{"formula": "HgPdS2", "sg": "C2/m", "xc": "r²SCAN", "magnetic moment [μB/formula unit]": 0.00}
{"formula": "LiMnVO4", "sg": "Cmcm", "xc": "r²SCAN", "magnetic moment [μB/formula unit]": 0.00}
{"formula": "TiMnGe", "sg": "Pnma", "xc": "r²SCAN", "magnetic moment [μB/formula unit]": 0.00}
{"formula": "CoFeMnNi", "sg": "P4mm", "xc": "PBEsol", "magnetic moment [μB/formula unit]": 8.65}
{"formula": "Co3Ag", "sg": "Pmmm", "xc": "PBE", "remark": "another spin order may be lower", "magnetic moment [μB/formula unit]": 5.00}
{"formula": "FeO6Pb2Sb", "sg": "Fm-3m", "xc": "LAK", "remark": "not the ground state", "magnetic moment [μB/formula unit]": 5.00}
{"formula": "ScRh3B", "sg": "Pm-3m", "xc": "r²SCAN", "magnetic moment [μB/formula unit]": 0.00}
{"formula": "CsSiTe2", "sg": "C2/m", "xc": "r²SCAN", "magnetic moment [μB/formula unit]": 0.00}